{"compound": "RhMg3", "space_group": "No. 185", "method": "r2SCAN", "remark": "metallic, and in good metals electrons carry most of the heat", "bulk over shear modulus": 2.44, "longitudinal sound speed [km/s]": 5.27, "transverse sound speed [km/s]": 2.71, "mean sound speed [km/s]": 3.04, "Debye temperature [K]": 342, "minimum lattice thermal conductivity [W/(m K)]": 0.85}
{"compound": "Y2O4", "space_group": "No. 12", "method": "r2SCAN", "bulk over shear modulus": 3.06, "longitudinal sound speed [km/s]": 6.42, "transverse sound speed [km/s]": 3.06, "mean sound speed [km/s]": 3.44, "Debye temperature [K]": 438, "minimum lattice thermal conductivity [W/(m K)]": 1.3}
{"compound": "La2O2(CO3)", "space_group": "C2/c", "method": "r2SCAN", "bulk over shear modulus": 2.38, "longitudinal sound speed [km/s]": 5.85, "transverse sound speed [km/s]": 3.04, "mean sound speed [km/s]": 3.40, "Debye temperature [K]": 416, "minimum lattice thermal conductivity [W/(m K)]": 1.1}
{"compound": "LaCr2B6", "space_group": "Immm", "method": "r2SCAN", "remark": "metallic, and in good metals electrons carry most of the heat", "bulk over shear modulus": 1.03, "longitudinal sound speed [km/s]": 8.72, "transverse sound speed [km/s]": 5.67, "mean sound speed [km/s]": 6.22, "Debye temperature [K]": 868, "minimum lattice thermal conductivity [W/(m K)]": 2.5}
{"compound": "FeDyB4", "space_group": "No. 55", "method": "r2SCAN", "remark": "metallic, and in good metals electrons carry most of the heat", "bulk over shear modulus": 1.04, "longitudinal sound speed [km/s]": 7.75, "transverse sound speed [km/s]": 5.03, "mean sound speed [km/s]": 5.52, "Debye temperature [K]": 775, "minimum lattice thermal conductivity [W/(m K)]": 2.2}
{"compound": "VMn3O8", "space_group": "No. 36", "method": "r²SCAN+U", "bulk over shear modulus": 1.91, "longitudinal sound speed [km/s]": 7.46, "transverse sound speed [km/s]": 4.14, "mean sound speed [km/s]": 4.61, "Debye temperature [K]": 632, "minimum lattice thermal conductivity [W/(m K)]": 1.9}
{"compound": "Bi2WO10Te2", "space_group": "No. 15", "method": "r²SCAN+rVV10", "bulk over shear modulus": 2.06, "longitudinal sound speed [km/s]": 3.61, "transverse sound speed [km/s]": 1.96, "mean sound speed [km/s]": 2.19, "Debye temperature [K]": 269, "minimum lattice thermal conductivity [W/(m K)]": 0.71}
{"compound": "Zn16Ni7Ti6", "space_group": "No. 225", "method": "r2SCAN", "remark": "metallic, and in good metals electrons carry most of the heat", "bulk over shear modulus": 2.55, "longitudinal sound speed [km/s]": 5.31, "transverse sound speed [km/s]": 2.70, "mean sound speed [km/s]": 3.02, "Debye temperature [K]": 377, "minimum lattice thermal conductivity [W/(m K)]": 1.0}
{"compound": "Y12Fe6Al", "space_group": "Im-3", "method": "r2SCAN", "remark": "metallic, and in good metals electrons carry most of the heat", "bulk over shear modulus": 1.90, "longitudinal sound speed [km/s]": 4.28, "transverse sound speed [km/s]": 2.38, "mean sound speed [km/s]": 2.65, "Debye temperature [K]": 270, "minimum lattice thermal conductivity [W/(m K)]": 0.59}
{"compound": "Sn4PdIrCa2", "space_group": "No. 38", "method": "r2SCAN", "remark": "metallic, and in good metals electrons carry most of the heat", "bulk over shear modulus": 2.10, "longitudinal sound speed [km/s]": 3.88, "transverse sound speed [km/s]": 2.10, "mean sound speed [km/s]": 2.34, "Debye temperature [K]": 246, "minimum lattice thermal conductivity [W/(m K)]": 0.56}
{"compound": "C8H2Cu2O6", "space_group": "R-3", "method": "r²SCAN+rVV10", "bulk over shear modulus": 2.67, "longitudinal sound speed [km/s]": 4.82, "transverse sound speed [km/s]": 2.41, "mean sound speed [km/s]": 2.70, "Debye temperature [K]": 286, "minimum lattice thermal conductivity [W/(m K)]": 0.68}
{"compound": "HfTi4Nb2", "space_group": "R-3m", "method": "r2SCAN", "remark": "metallic, and in good metals electrons carry most of the heat", "bulk over shear modulus": 4.63, "longitudinal sound speed [km/s]": 4.55, "transverse sound speed [km/s]": 1.86, "mean sound speed [km/s]": 2.11, "Debye temperature [K]": 238, "minimum lattice thermal conductivity [W/(m K)]": 0.66}
{"compound": "Rh4MgCa2P3", "space_group": "No. 115", "method": "r2SCAN", "remark": "metallic, and in good metals electrons carry most of the heat", "bulk over shear modulus": 2.44, "longitudinal sound speed [km/s]": 5.83, "transverse sound speed [km/s]": 3.00, "mean sound speed [km/s]": 3.36, "Debye temperature [K]": 394, "minimum lattice thermal conductivity [W/(m K)]": 1.0}
{"compound": "BeHgTe2", "space_group": "No. 8", "method": "r²SCAN+rVV10", "bulk over shear modulus": 2.14, "longitudinal sound speed [km/s]": 3.45, "transverse sound speed [km/s]": 1.85, "mean sound speed [km/s]": 2.06, "Debye temperature [K]": 203, "minimum lattice thermal conductivity [W/(m K)]": 0.43}
{"compound": "Ir4TaCa2Si3", "space_group": "No. 115", "method": "r2SCAN", "remark": "metallic, and in good metals electrons carry most of the heat", "bulk over shear modulus": 2.60, "longitudinal sound speed [km/s]": 4.80, "transverse sound speed [km/s]": 2.42, "mean sound speed [km/s]": 2.71, "Debye temperature [K]": 311, "minimum lattice thermal conductivity [W/(m K)]": 0.80}
{"compound": "Zr2ZnSrN4", "space_group": "No. 63", "method": "r2SCAN", "bulk over shear modulus": 1.64, "longitudinal sound speed [km/s]": 7.02, "transverse sound speed [km/s]": 4.07, "mean sound speed [km/s]": 4.52, "Debye temperature [K]": 568, "minimum lattice thermal conductivity [W/(m K)]": 1.5}
{"compound": "La6C3F2", "space_group": "C2/m", "method": "r2SCAN", "remark": "metallic, and in good metals electrons carry most of the heat", "bulk over shear modulus": 1.92, "longitudinal sound speed [km/s]": 4.18, "transverse sound speed [km/s]": 2.32, "mean sound speed [km/s]": 2.58, "Debye temperature [K]": 275, "minimum lattice thermal conductivity [W/(m K)]": 0.63}
{"compound": "RhNi3Sr2Ge4", "space_group": "No. 115", "method": "r2SCAN", "remark": "metallic, and in good metals electrons carry most of the heat", "bulk over shear modulus": 2.00, "longitudinal sound speed [km/s]": 4.78, "transverse sound speed [km/s]": 2.62, "mean sound speed [km/s]": 2.92, "Debye temperature [K]": 334, "minimum lattice thermal conductivity [W/(m K)]": 0.83}
{"compound": "Pd2La2Se", "space_group": "No. 166", "method": "r²SCAN+rVV10", "remark": "metallic, and in good metals electrons carry most of the heat", "bulk over shear modulus": 3.16, "longitudinal sound speed [km/s]": 3.83, "transverse sound speed [km/s]": 1.81, "mean sound speed [km/s]": 2.03, "Debye temperature [K]": 205, "minimum lattice thermal conductivity [W/(m K)]": 0.48}
{"compound": "WNbBa2O6", "space_group": "No. 225", "method": "r²SCAN+U", "bulk over shear modulus": 1.81, "longitudinal sound speed [km/s]": 6.19, "transverse sound speed [km/s]": 3.50, "mean sound speed [km/s]": 3.89, "Debye temperature [K]": 482, "minimum lattice thermal conductivity [W/(m K)]": 1.3}
{"compound": "Ga3RuEr", "space_group": "No. 221", "method": "r2SCAN", "remark": "metallic, and in good metals electrons carry most of the heat", "bulk over shear modulus": 1.89, "longitudinal sound speed [km/s]": 4.78, "transverse sound speed [km/s]": 2.66, "mean sound speed [km/s]": 2.97, "Debye temperature [K]": 343, "minimum lattice thermal conductivity [W/(m K)]": 0.85}
{"compound": "ZnCu2Pd3", "space_group": "No. 123", "method": "r2SCAN", "remark": "metallic, and in good metals electrons carry most of the heat", "bulk over shear modulus": 2.89, "longitudinal sound speed [km/s]": 4.86, "transverse sound speed [km/s]": 2.36, "mean sound speed [km/s]": 2.66, "Debye temperature [K]": 333, "minimum lattice thermal conductivity [W/(m K)]": 0.94}
{"compound": "Ga2TeSe2", "space_group": "Cc", "method": "r²SCAN+rVV10", "bulk over shear modulus": 1.51, "longitudinal sound speed [km/s]": 3.51, "transverse sound speed [km/s]": 2.08, "mean sound speed [km/s]": 2.30, "Debye temperature [K]": 229, "minimum lattice thermal conductivity [W/(m K)]": 0.47}
{"compound": "PtCoFeV", "space_group": "No. 47", "method": "r2SCAN", "remark": "metallic, and in good metals electrons carry most of the heat", "bulk over shear modulus": 1.56, "longitudinal sound speed [km/s]": 5.42, "transverse sound speed [km/s]": 3.19, "mean sound speed [km/s]": 3.53, "Debye temperature [K]": 449, "minimum lattice thermal conductivity [W/(m K)]": 1.2}